Simulation summary

Calculations on rhombohedral NPbTi₂ (R3̄m, rhombohedral) with MACE-MPA-0 (machine-learned potential) yield a volume of the unit cell (hexagonal axes) of 184.9 Å³, a number of formula units Z of 3 and a volume per atom of 15.40 Å³. Calculations on HfSiO4 (I41/amd) with PBEsol yield a cell volume of 256.6 Å³ and a number of atoms in the cell of 24. With PET-OMat (a learned potential that was trained on PBE), at its own relaxed structure and not DFT's, we obtain for rutile IrO₂ a volume of the conventional unit cell of 65.82 Å³ and a number of formula units Z of 2. Calculations on monoclinic Fe₂NaO₆Ti (C2, monoclinic) with r²SCAN yield a unit cell volume of 249.4 Å³ and a number of atoms in the cell of 20. Calculations on cubic InLaMgZn (F4̄3m, cubic) with r²SCAN yield a unit cell volume (Z = 4) of 392.3 Å³ and a volume per atom of 24.52 Å³. With r²SCAN, we obtain for orthorhombic AlBO₄Sr (Pccn, orthorhombic) a volume of the conventional unit cell (Z = 8) of 735.3 Å³. Calculations on hexagonal GeIrPd (P6̄2m, hexagonal) with PBEsol yield a cell volume (9 atoms) of 133.4 Å³. With PET-OMat-S (machine-learned potential), we obtain for tetragonal Ag₃Sc₂ (I4/mmm, tetragonal) a volume of the conventional unit cell of 196.0 Å³, a number of atoms in the cell of 10 and a volume per atom of 19.60 Å³.